1. Ti2Ru5GeB2 (space group No. 127): r²SCAN imaginary dielectric function ε2 (interband only) at 0.5 eV 39, imaginary dielectric function ε2 (interband only) at 0.75 eV 21, imaginary dielectric function ε2 (interband only) at 1 eV 17, imaginary dielectric function ε2 (interband only) at 1.25 eV 13, imaginary dielectric function ε2 (interband only) at 1.5 eV 19, imaginary dielectric function ε2 (interband only) at 2 eV 29
2. Co4Al intermetallic (space group No. 87): r²SCAN imaginary dielectric function ε2 (interband only) at 0.5 eV 49, imaginary dielectric function ε2 (interband only) at 0.75 eV 33, imaginary dielectric function ε2 (interband only) at 1 eV 26, imaginary dielectric function ε2 (interband only) at 1.25 eV 25, imaginary dielectric function ε2 (interband only) at 1.5 eV 23, imaginary dielectric function ε2 (interband only) at 2 eV 16
3. Zr3Ni2AuZn3 (space group P-62m): r²SCAN imaginary dielectric function ε2 (interband only) at 0.5 eV 86, imaginary dielectric function ε2 (interband only) at 0.75 eV 31, imaginary dielectric function ε2 (interband only) at 1 eV 23, imaginary dielectric function ε2 (interband only) at 1.25 eV 19, imaginary dielectric function ε2 (interband only) at 1.5 eV 23, imaginary dielectric function ε2 (interband only) at 2 eV 33
4. Sc3Pt2Au3 (space group P-62m): r²SCAN imaginary dielectric function ε2 (interband only) at 0.5 eV 118, imaginary dielectric function ε2 (interband only) at 0.75 eV 45, imaginary dielectric function ε2 (interband only) at 1 eV 34, imaginary dielectric function ε2 (interband only) at 1.25 eV 23, imaginary dielectric function ε2 (interband only) at 1.5 eV 18, imaginary dielectric function ε2 (interband only) at 2 eV 16
5. platinum telluride Pt8Te (space group No. 139): r²SCAN imaginary dielectric function ε2 (interband only) at 3 eV 14, imaginary dielectric function ε2 (interband only) at 5 eV 6.0
6. LaMnGa6 (space group P4/mmm): r²SCAN imaginary dielectric function ε2 (interband only) at 0.5 eV 78, imaginary dielectric function ε2 (interband only) at 0.75 eV 50, imaginary dielectric function ε2 (interband only) at 1 eV 34, imaginary dielectric function ε2 (interband only) at 1.25 eV 34, imaginary dielectric function ε2 (interband only) at 1.5 eV 31, imaginary dielectric function ε2 (interband only) at 2 eV 26
7. V3CP (space group Pnma): r²SCAN imaginary dielectric function ε2 (interband only) at 3 eV 14, imaginary dielectric function ε2 (interband only) at 5 eV 11
8. MoPd3Pt3 (space group P63/m): r²SCAN imaginary dielectric function ε2 (interband only) at 0.5 eV 133, imaginary dielectric function ε2 (interband only) at 0.75 eV 126, imaginary dielectric function ε2 (interband only) at 1 eV 87, imaginary dielectric function ε2 (interband only) at 1.25 eV 60, imaginary dielectric function ε2 (interband only) at 1.5 eV 50, imaginary dielectric function ε2 (interband only) at 2 eV 34
9. titanium gallium boride Ti3GaB4 (space group No. 47): r²SCAN imaginary dielectric function ε2 (interband only) at 3 eV 16, imaginary dielectric function ε2 (interband only) at 5 eV 11
10. Hf2MnRu (space group P4/mmm): r²SCAN imaginary dielectric function ε2 (interband only) at 0.5 eV 69, imaginary dielectric function ε2 (interband only) at 0.75 eV 46, imaginary dielectric function ε2 (interband only) at 1 eV 48, imaginary dielectric function ε2 (interband only) at 1.25 eV 39, imaginary dielectric function ε2 (interband only) at 1.5 eV 32, imaginary dielectric function ε2 (interband only) at 2 eV 19
11. Ba6AgZn5 (space group Cmmm): r²SCAN imaginary dielectric function ε2 (interband only) at 3 eV 4.2, imaginary dielectric function ε2 (interband only) at 5 eV 3.2
12. CaNi2Sn2 intermetallic (space group No. 12): r²SCAN imaginary dielectric function ε2 (interband only) at 3 eV 11, imaginary dielectric function ε2 (interband only) at 5 eV 7.6
13. Y5TaRu6 intermetallic (space group No. 71): r²SCAN imaginary dielectric function ε2 (interband only) at 3 eV 13, imaginary dielectric function ε2 (interband only) at 5 eV 10
14. vanadium molybdenum silicide V12MoSi3 (space group No. 47): r²SCAN imaginary dielectric function ε2 (interband only) at 0.5 eV 138, imaginary dielectric function ε2 (interband only) at 0.75 eV 86, imaginary dielectric function ε2 (interband only) at 1 eV 68, imaginary dielectric function ε2 (interband only) at 1.25 eV 52, imaginary dielectric function ε2 (interband only) at 1.5 eV 43, imaginary dielectric function ε2 (interband only) at 2 eV 28
15. MoRu5 intermetallic (space group No. 8): r²SCAN imaginary dielectric function ε2 (interband only) at 3 eV 37, imaginary dielectric function ε2 (interband only) at 5 eV 11
16. yttrium selenide Y2Se (space group No. 164): r2SCAN+rVV10 imaginary dielectric function ε2 (interband only) at 0.5 eV 29, imaginary dielectric function ε2 (interband only) at 0.75 eV 28, imaginary dielectric function ε2 (interband only) at 1 eV 17, imaginary dielectric function ε2 (interband only) at 1.25 eV 17, imaginary dielectric function ε2 (interband only) at 1.5 eV 15, imaginary dielectric function ε2 (interband only) at 2 eV 8.3
17. Y2HfIr4Ge3 (space group P-4m2): r²SCAN imaginary dielectric function ε2 (interband only) at 0.5 eV 45, imaginary dielectric function ε2 (interband only) at 0.75 eV 28, imaginary dielectric function ε2 (interband only) at 1 eV 25, imaginary dielectric function ε2 (interband only) at 1.25 eV 20, imaginary dielectric function ε2 (interband only) at 1.5 eV 12, imaginary dielectric function ε2 (interband only) at 2 eV 14
18. Ba3Au2 intermetallic (space group No. 167): r²SCAN imaginary dielectric function ε2 (interband only) at 0.5 eV 35, imaginary dielectric function ε2 (interband only) at 0.75 eV 27, imaginary dielectric function ε2 (interband only) at 1 eV 29, imaginary dielectric function ε2 (interband only) at 1.25 eV 24, imaginary dielectric function ε2 (interband only) at 1.5 eV 18, imaginary dielectric function ε2 (interband only) at 2 eV 6.3
19. ytterbium copper germanide YbCuGe (space group No. 194): r²SCAN imaginary dielectric function ε2 (interband only) at 3 eV 3.6, imaginary dielectric function ε2 (interband only) at 5 eV 8.8
20. Ca2MgPd4Sn3 intermetallic (space group No. 115): r²SCAN imaginary dielectric function ε2 (interband only) at 3 eV 6.3, imaginary dielectric function ε2 (interband only) at 5 eV 5.4
21. Nb2W6Mo3 intermetallic (space group No. 12): r²SCAN imaginary dielectric function ε2 (interband only) at 0.5 eV 75, imaginary dielectric function ε2 (interband only) at 0.75 eV 43, imaginary dielectric function ε2 (interband only) at 1 eV 40, imaginary dielectric function ε2 (interband only) at 1.25 eV 34, imaginary dielectric function ε2 (interband only) at 1.5 eV 31, imaginary dielectric function ε2 (interband only) at 2 eV 27
22. Ac2Ni2I (space group P-6m2): r2SCAN+rVV10 imaginary dielectric function ε2 (interband only) at 3 eV 9.9, imaginary dielectric function ε2 (interband only) at 5 eV 6.1
23. ScVB3 (space group Cmcm): r²SCAN imaginary dielectric function ε2 (interband only) at 0.5 eV 40, imaginary dielectric function ε2 (interband only) at 0.75 eV 21, imaginary dielectric function ε2 (interband only) at 1 eV 18, imaginary dielectric function ε2 (interband only) at 1.25 eV 18, imaginary dielectric function ε2 (interband only) at 1.5 eV 18, imaginary dielectric function ε2 (interband only) at 2 eV 19
24. Ca4Zn3Al intermetallic (space group No. 166): r²SCAN imaginary dielectric function ε2 (interband only) at 3 eV 6.4, imaginary dielectric function ε2 (interband only) at 5 eV 4.0
25. scandium ruthenium gallium boride Sc2Ru5GaB2 (space group No. 127): r²SCAN imaginary dielectric function ε2 (interband only) at 3 eV 18, imaginary dielectric function ε2 (interband only) at 5 eV 11
26. indium telluride In3Te (space group No. 166): r2SCAN+rVV10 imaginary dielectric function ε2 (interband only) at 3 eV 12, imaginary dielectric function ε2 (interband only) at 5 eV 3.1
27. Pd2AgAl8 intermetallic (space group No. 12): r²SCAN imaginary dielectric function ε2 (interband only) at 0.5 eV 60, imaginary dielectric function ε2 (interband only) at 0.75 eV 49, imaginary dielectric function ε2 (interband only) at 1 eV 43, imaginary dielectric function ε2 (interband only) at 1.25 eV 34, imaginary dielectric function ε2 (interband only) at 1.5 eV 36, imaginary dielectric function ε2 (interband only) at 2 eV 33
28. Ba2PdPt4In3 (space group P-4m2): r²SCAN imaginary dielectric function ε2 (interband only) at 3 eV 8.3, imaginary dielectric function ε2 (interband only) at 5 eV 4.8
29. YNi2 intermetallic (space group No. 227): r²SCAN imaginary dielectric function ε2 (interband only) at 0.5 eV 62, imaginary dielectric function ε2 (interband only) at 0.75 eV 77, imaginary dielectric function ε2 (interband only) at 1 eV 58, imaginary dielectric function ε2 (interband only) at 1.25 eV 34, imaginary dielectric function ε2 (interband only) at 1.5 eV 31, imaginary dielectric function ε2 (interband only) at 2 eV 27
30. Sr5In2Al3Sn intermetallic (space group No. 187): r²SCAN imaginary dielectric function ε2 (interband only) at 0.5 eV 20, imaginary dielectric function ε2 (interband only) at 0.75 eV 18, imaginary dielectric function ε2 (interband only) at 1 eV 24, imaginary dielectric function ε2 (interband only) at 1.25 eV 30, imaginary dielectric function ε2 (interband only) at 1.5 eV 28, imaginary dielectric function ε2 (interband only) at 2 eV 19
31. Mg5Rh2 intermetallic (space group No. 72): r²SCAN imaginary dielectric function ε2 (interband only) at 3 eV 11, imaginary dielectric function ε2 (interband only) at 5 eV 2.6
32. Sn3SbAs4 (space group No. 65): r²SCAN imaginary dielectric function ε2 (interband only) at 3 eV 9.7, imaginary dielectric function ε2 (interband only) at 5 eV 1.7